1. rhombohedral RuZr$_{3}$S$_{6}$ [R$\bar{3}$, no. 148]: r²SCAN formation energy -1.55 eV per atom
2. Y2CoF8 [C2/m]: r²SCAN+U gap slope with pressure -15.3 meV/GPa, calculated gap slope with log volume 1.31 eV, calculated least direct gap slope with log volume 1.19 eV, log moment slope with log volume -0.01, hydrostatic bulk modulus 85.7 GPa
3. cubic Zn$_{3}$Mo$_{3}$N [Fd$\bar{3}$m, no. 227]: r²SCAN reflectance (450 nm) 55 %, reflectance (550 nm) 58 %, reflectance (633 nm) 55 %, reflectance (650 nm) 54 %
4. orthorhombic Pu$_{3}$NpRb$_{4}$O$_{12}$ [Immm, no. 71]: r²SCAN distance to the next valence band of its spin 0.08 eV
5. Pr2O2Se [P-3m1], electrons: r²SCAN with spin–orbit coupling Seebeck coefficient at 300 K (doping 1e+18 per cm³) -493 μV/K, Seebeck coefficient at 300 K (doping 1e+19 per cm³) -298 μV/K, Seebeck coefficient at 300 K (doping 1e+20 per cm³) -124 μV/K, Seebeck coefficient at 300 K (doping 1e+21 per cm³) -31 μV/K
6. rhombohedral AlLu$_{3}$O$_{6}$ [R$\bar{3}$, no. 148]: r²SCAN elongation of the equilibrium shape 1, flatness of the equilibrium shape 1, share of the equilibrium shape on its main form of face 33 %, mean surface energy of the equilibrium shape 1.52 J/m², formation energy of a 5 nm particle -3.556 eV per atom, sphericity of the equilibrium shape 0.94
7. triclinic Sr$_{8}$Si$_{3}$GeO$_{16}$ [P1, no. 1]: HSE mean distance from Ge to its 4 nearest neighbours 1.747 Å
8. monoclinic ZnC$_{2}$N$_{2}$S$_{2}$ [C2/c, no. 15]: r²SCAN electron effective mass 1.08 electron masses